According to r²SCAN+D3(BJ), Sn2TiS3Se3 (space group P3m1) has a unit cell volume of 210.0 Å³ and a number of formula units Z of 1.
According to r²SCAN+U, CrCu2O5 (space group C2/m) has a unit-cell volume (Z = 4) of 400.0 Å³.
According to MACE-MPA-0 (machine-learned potential), CoVSe3 (space group P21/m) has a conventional cell volume (Z = 2) of 182.4 Å³.
At the MACE-MPA-0 (machine-learned potential) level, Nb2HfPb3O9 (space group Cmmm) shows a conventional cell volume (30 atoms) of 422.7 Å³ and a volume per atom of 14.09 Å³.
At the MACE-MPA-0 (machine-learned potential) level, SnAg3 (space group P6_3/mmc) shows a unit cell volume (8 atoms) of 156.2 Å³.
According to DFT (r2SCAN), Zn5Au2Mg (space group C2/m) has a volume of the unit cell of 259.6 Å³ and a number of formula units Z of 2.
At the DFT-PBEsol level, La11Ba (space group P-3m1) shows a unit cell volume of 420.6 Å³ and a number of atoms in the cell of 12.
At the PET-MAD-S 1.6 (machine-learned potential) level, zinc-blende PbTe (space group F-43m) shows a cell volume V of 384.9 Å³ and a number of formula units Z of 4.
At the r²SCAN+rVV10 level, Zn2Mg2CdS2Te3 (space group Cm) shows a unit cell volume of 542.8 Å³, a number of atoms in the cell of 20 and a volume per atom of 27.14 Å³.
According to PBE+D3(BJ), SnSi4C5 (space group I-4) has a cell volume of 225.4 Å³ and a number of formula units Z of 2.
According to PET-OMAD-S (machine-learned potential), GaAlB2N4 (space group Amm2) has a volume of the unit cell of 131.3 Å³ and a number of formula units Z of 2.
According to DFT-PBEsol, ScGa2InN4 (space group P3m1) has a cell volume V (8 atoms) of 104.7 Å³.
According to DFT (r2SCAN), BiSc2Te (space group R-3m) has a cell volume V (hexagonal axes, Z = 3) of 316.1 Å³ and a volume per atom of 26.34 Å³.
According to r²SCAN+rVV10, Ir2O2BrCl3 (space group C2) has a volume of the conventional unit cell (16 atoms) of 301.6 Å³ and a volume per atom of 18.85 Å³.
According to PW91, RuTiSr2S6 (space group I4/m) has a volume of the unit cell of 413.9 Å³, a number of formula units Z of 2 and a volume per atom of 20.69 Å³.
At the DFT (r2SCAN) level, Li6HfZr2N6 (space group P-31m) shows a unit-cell volume of 150.4 Å³ and a number of atoms in the cell of 15.
At the DFT (r2SCAN) level, In2Se2S (space group R3m) shows a unit cell volume (hexagonal axes, Z = 3) of 409.1 Å³ and a volume per atom of 27.27 Å³.
According to DFT-PBEsol, Zr3HfC3N (space group R3m) has a conventional cell volume (hexagonal axes) of 297.7 Å³, a number of atoms in the cell of 24 and a volume per atom of 12.40 Å³.
At the DFT (r2SCAN) level, GaGd2Ge2 (space group P4/mbm) shows a unit cell volume of 221.4 Å³ and a number of formula units Z of 2.
At the hybrid DFT (HSE06) level, tetragonal CdCu2GeSe4 shows a cell volume of 374.1 Å³ and a number of formula units Z of 2.
At the DFT (r2SCAN) level, Cr4PdMnS8 (space group F-43m) shows a conventional cell volume of 1014 Å³ and a number of formula units Z of 4.
At the DFT (r2SCAN) level, Al2CuPtRu2 (space group P4/mmm) shows a unit cell volume of 80.24 Å³ and a number of formula units Z of 1.
At the DFT (r2SCAN) level, Ca4AsS2Cl (space group I4/mmm) shows a unit cell volume (Z = 2) of 391.3 Å³ and a volume per atom of 24.46 Å³.
According to DFT (r2SCAN), Ag2Cr2TiSe6 (space group P-31m) has a unit-cell volume of 232.3 Å³ and a number of formula units Z of 1.